First-principles data

Hf2Ru3Ga (space group P4/mmm) / r2SCAN / product of resistivity and electron mean free path along the least favourable axis: 15.1 ×10⁻¹⁶ Ω m²
Ac3Tc2O10 (space group C2/m) / r2SCAN / convex hull distance ΔE$_{hull}$: 0.0 meV per atom / cohesive energy E$_c$: 6.19 eV/atom / density: 8.13 g/cm^3 / formation enthalpy with spin-orbit coupling: -2.749 eV/atom
Ru$_2$ZrGa (space group Fm-3m, No. 225) / r2SCAN / R at λ = 450 nm: 39 % / R at λ = 550 nm: 53 % / R at λ = 633 nm: 49 % / R at λ = 650 nm: 48 %
Sc$_8$SnS$_4$ (space group I4/m, No. 87) / r2SCAN / product of resistivity and electron mean free path along the least favourable axis: 65.6 ×10⁻¹⁶ Ω m²
BaLa$_2$CoS$_5$ (space group I4/mcm, No. 140), at T = 600 K / r2SCAN / phonon frequency at 50% of cumulative κ$_{lat}$ (grain size 100 nm): 45 cm^-1 / phonon frequency at 90% of cumulative κ$_{lat}$ (grain size 100 nm): 151 cm^-1
Sc3PdGa2AlGe2 (space group Amm2) / r2SCAN / DOS(E$_F$): 0.37 per eV per atom
RbLiNpSe3 (space group P21/m) / r2SCAN+rVV10 / nearest-neighbour Li–Se distance: 2.53 Å / nearest-neighbour Np–Se distance: 2.74 Å / nearest-neighbour Rb–Se distance: 3.50 Å
Ce2HTe2F (space group P-6m2) / r2SCAN / magnitude of the Ce spin magnetic moment with spin-orbit coupling: 0.94 Bohr magnetons / total spin moment M$_{spin}$ with spin–orbit coupling (SOC): 1.98 μB per formula unit
LaZnPO (space group R-3m, No. 166), ε_[11-20] = -1.5%, uniaxial / r2SCAN / energy relative to the unstrained structure: 1.961 meV per atom / uniaxial stress (tension positive): -2.272 GPa
ordered InAs$_{0.25}$P$_{0.75}$ (space group Amm2, No. 38) / HSE06 (remark: without LO-TO splitting) / maximum zone-center phonon frequency (no LO-TO splitting): 327 cm^-1
Sc2OS (space group P63/mmc) / r2SCAN+rVV10 / smallest principal plasma frequency ħω_p: 1.37 eV / ratio of the two largest principal plasma energies (smaller/larger): 1 / total solar absorptance of a smooth, flat surface: 38 % / luminous transmittance in daylight (10 nm film): 38 % / localized surface plasmon resonance quality factor −ε$_1$/ε$_2$ at 633 nm: 0.78 / reflectance R at λ = 633 nm: 66 %
HoGa3 (space group Pm-3m) / r2SCAN / average Bader charge of Ho: 1.36 e / average Bader charge of Ga: -0.45 e
SrPdGaAl (space group R3m) / r2SCAN / absolute value of the nuclear quadrupole coupling constant of palladium: 81.1 MHz / highest zero-field quadrupole resonance frequency of the Pd nuclei: 24.3 MHz / EFG V$_{zz}$ (Ga): 7.02 ×10²¹ V/m² / asymmetry parameter η of the Ga EFG tensor: 0.00 / absolute value of the nuclear quadrupole coupling constant of gallium: 29.0 MHz / highest zero-field quadrupole resonance frequency of the Ga nuclei: 14.5 MHz
Pb2PoTe (space group Fd-3m) / HSE06 / calculated minimum vertical gap between the valence and conduction bands: 0.88 eV
glassy La–Sr–O (36.1 at.% La, 4.9 at.% Sr and 59 at.% O) / r2SCAN with HSE06's shift (remark: a learned potential made the glass) / calculated Tauc-plot optical bandgap: 4.72 eV / index of refraction at 633 nm: 2.030
R-3m Bi$_2$Te$_2$S(0001) with a P6$_3$/mmc molybdenum ditelluride (0001) overlayer / r2SCAN+rVV10 / ideal work of separation: 0.26 J/m² / minimum interfacial distance: 3.77 Å / interfacial dipole shift: -0.01 eV
YNiB$_2$ (space group Amm2, No. 38) / PBEsol (remark: without LO-TO splitting) / maximum zone-center phonon frequency (no LO-TO splitting): 1010 cm^-1
K$_2$CaBr$_4$ (space group C2/m, No. 12) / r2SCAN+D3(BJ)-ATM / calculated min. direct gap: 5.011 eV
BiTeSe3 (space group P21/m) / r2SCAN+rVV10 / ratio of the two largest principal plasma energies (smaller/larger): 0.58 / total solar absorptance of a smooth, flat surface: 50 % / luminous transmittance in daylight (200 nm film): 0.00 % / localized surface plasmon resonance quality factor −ε$_1$/ε$_2$ at 555 nm: 0.00 / reflectance R at λ = 555 nm: 49 % / 555 nm reflectivity contrast between light polarizations: 22 points
NbSI$_2$ (space group P1, No. 1) / r2SCAN+rVV10, an upper bound / E$_{nonpolar}$ − E$_{polar}$: 3.2 meV per atom / polarization switching barrier: 23.9 meV per atom
Zn$_2$CrSbO$_6$ (space group P2$_1$/m, No. 11) / r2SCAN+U / effective mass of electrons: 0.36 m_0
Y$_2$ZnS$_4$ (space group Pnma, No. 62), Zn$_{\mathrm{S}}$, defect on 8d at 0.17, 0.52, 0.25, under the growth conditions where it forms most easily / r2SCAN with HSE06 band edges (remark: further charges may be stable) / defect formation energy E^f for a mid-gap Fermi level: 1.77 eV
ordered Mg$_{0.75}$Zn$_{0.25}$Se (space group I-42m, No. 121) / AM05 / effective mass of electrons: 0.17 m_0
F-43m CuI(100) on Pbam PbZrO3(001) / r2SCAN+rVV10 / ideal work of separation: 0.729 J/m² / minimum interfacial distance: 1.90 Å / interfacial dipole shift: 1.00 eV